Task: estimate the r2SCAN+rVV10, with faces that a learned potential relaxed and DFT didn't result for monoclinic Sr9B8O7N12 (Pm, monoclinic).
Answer: E_form of a 5 nm particle from MLFF-relaxed slabs not re-relaxed in DFT -1.702 eV atom⁻¹